HfV2C2 (Immm) by PBEsol+DMFT → Sommerfeld coefficient 4.315 mJ/(mol K²)
Ca2RhAg (Fm-3m) by r2SCAN meta-GGA → distance to the convex hull 54 meV atom⁻¹, cohesive energy 3.42 eV/atom, DOS at the Fermi level 0.31 per eV per atom, band-structure Sommerfeld coefficient γ_band 2.88 mJ/(mol K²), ρ 5.51 g/cm³
AuCrTe4 (P2/m) by r2SCAN+rVV10 → isochoric heat capacity CV at T = 50 K 68.4 J/(mol K), isochoric heat capacity CV at T = 100 K 114.0 J/(mol K), isochoric heat capacity CV at T = 200 K 138.6 J/(mol K), isochoric heat capacity CV at T = 298 K 144.6 J/(mol K), isochoric heat capacity CV at T = 600 K 148.2 J/(mol K), isochoric heat capacity CV at T = 1000 K 149.4 J/(mol K)
BaHI (P4/nmm) by r2SCAN+rVV10 → S_vib(50 K) 22.2 J/(mol K), S_vib(100 K) 49.8 J/(mol K), S_vib(200 K) 83.1 J/(mol K), S_vib(298 K) 105.0 J/(mol K), S_vib(600 K) 150.0 J/(mol K), S_vib(1000 K) 186.3 J/(mol K)